DFT results

Within r²SCAN+U, HgCo2O4 in No. 227 (temperature: 300) is found to have a κph ∥ c (300 K, BTE, r2SCAN with Hubbard U) of 11.13 W/m·K.